With HSE06+D3, we obtain for Na₉H₄F₅ (space group C2/m) a volume of the conventional unit cell of 434.9 Å³ and a number of formula units Z of 2.

Calculations on CrGe₂ (space group P6₂22) with LDA yield a volume of the conventional unit cell of 118.4 Å³ and a number of formula units Z of 3.

Calculations on alpha-quartz SiO2 (space group P3221) with non-SCC DFTB (tight binding) yield a volume of the conventional unit cell of 110.7 Å³ and a number of formula units Z of 3.

With r2SCAN+rVV10, we obtain for HgAl₂Br₈ (space group C2/m) a volume of the conventional unit cell of 697.8 Å³ and a number of formula units Z of 2.

With PBEsol, we obtain for Rh₂ZnPdBi₈ (space group Cmmm) a volume of the conventional unit cell of 610.2 Å³ and a number of formula units Z of 2.

With r2SCAN, we obtain for PbBi₁₂O₂₀ sillenite a volume of the conventional unit cell of 1090 Å³ and a number of formula units Z of 2.

Calculations on Hf₂CuAuZn₈ (space group Immm) with r2SCAN yield a volume of the conventional unit cell (24 atoms) of 367.9 Å³ and a volume per atom of 15.33 Å³.

Calculations on Bi₃O₄Br (space group P4/mmm) with AM05 yield a volume of the conventional unit cell of 144.3 Å³, a number of atoms in the cell of 8 and a volume per atom of 18.04 Å³.

With r2SCAN+U+rVV10, we obtain for KAg2MnCl6 (space group P1) a volume of the conventional unit cell (Z = 1) of 243.6 Å³.

Calculations on GaAl₂BN₄ (space group Pm) with PET-MAD-S 1.6 (machine-learned potential) yield a volume of the conventional unit cell (Z = 1) of 75.23 Å³.

Calculations on half-Heusler VFeSb with PBE yield a volume of the conventional unit cell (Z = 4) of 194.6 Å³ and a volume per atom of 16.22 Å³.

With r2SCAN+D3(BJ), we obtain for zirconium(IV) oxide (ZrO₂) (space group R3̄m) a volume of the conventional unit cell (hexagonal axes) of 226.0 Å³ and a number of formula units Z of 6.

Calculations on MgZn₃Hf₄N₈ (space group C2) with PBEsol yield a volume of the conventional unit cell of 429.2 Å³, a number of formula units Z of 2 and a volume per atom of 13.41 Å³.

With r2SCAN, we obtain for ZrIr₂In (space group I4/mmm) a volume of the conventional unit cell of 136.7 Å³, a number of formula units Z of 2 and a volume per atom of 17.09 Å³.

With PET-OMat-S (machine-learned potential), we obtain for double perovskite Ba₂LuNbO₆ a volume of the conventional unit cell (Z = 4) of 605.2 Å³.

With PET-OMAD-S (machine-learned potential), we obtain for BaCaSe₂ (space group R3̄m) a volume of the conventional unit cell (hexagonal axes) of 360.3 Å³ and a number of formula units Z of 3.

With r2SCAN, we obtain for Mo₅WGe₆Si₆ (space group Amm2) a volume of the conventional unit cell of 511.1 Å³ and a number of atoms in the cell of 36.

Calculations on BaCa₂Bi₂ (space group P3̄m1) with r2SCAN+rVV10 yield a volume of the conventional unit cell (Z = 1) of 200.7 Å³ and a volume per atom of 40.13 Å³.

Calculations on Sr2PdCuN (space group P4/mmm) with HSE06 yield a volume of the conventional unit cell (5 atoms) of 105.1 Å³.

With HSE06, we obtain for LaAlTe2 (space group Pm) a volume of the conventional unit cell (Z = 1) of 116.8 Å³.

With r2SCAN, we obtain for huntite-type praseodymium aluminium borate a volume of the conventional unit cell (hexagonal axes, 60 atoms) of 555.6 Å³ and a volume per atom of 9.260 Å³.

Calculations on BaPbHf₂O₆ (space group P4/mmm) with PBE yield a volume of the conventional unit cell (10 atoms) of 146.7 Å³ and a volume per atom of 14.67 Å³.

With PBEsol, we obtain for Hf5WN6 (space group P4/mmm) a volume of the conventional unit cell (12 atoms) of 133.1 Å³.

Calculations on Ba4SSe3 (space group R-3m) with r2SCAN50+SOC yield a volume of the conventional unit cell (hexagonal axes) of 849.2 Å³, a number of atoms in the cell of 24 and a volume per atom of 35.38 Å³.

Calculations on Ga4SeTe5 (space group Cm) with rev-vdW-DF2 yield a volume of the conventional unit cell of 545.2 Å³, a number of atoms in the cell of 20 and a volume per atom of 27.26 Å³.

With PBEsol, we obtain for TaW₄Mo (space group P2₁/m) a volume of the conventional unit cell of 190.7 Å³ and a number of formula units Z of 2.

Calculations on MnZnF4 (space group C2/c) with HSE06 yield a volume of the conventional unit cell (Z = 4) of 286.7 Å³.

Calculations on LiMnO₃ (space group C2/m) with r2SCAN+U yield a volume of the conventional unit cell of 201.4 Å³, a number of formula units Z of 4 and a volume per atom of 10.07 Å³.

Calculations on CdZnTe2 (space group R-3m) with SevenNet-l3i5 (machine-learned potential) yield a volume of the conventional unit cell (hexagonal axes) of 316.5 Å³ and a number of formula units Z of 3.

Calculations on Ta₂ZrTiSi₂ (space group C2/m) with r2SCAN+rVV10 yield a volume of the conventional unit cell of 197.3 Å³, a number of formula units Z of 2 and a volume per atom of 16.44 Å³.

With SevenNet-l3i5 (machine-learned potential), we obtain for Ta5Ti2C6Si (space group R3m) a volume of the conventional unit cell (hexagonal axes, Z = 3) of 495.3 Å³.

With r2SCAN+D4, we obtain for bismuth antimonide (BiSb) (space group Cmc2₁) a volume of the conventional unit cell of 807.1 Å³ and a number of atoms in the cell of 24.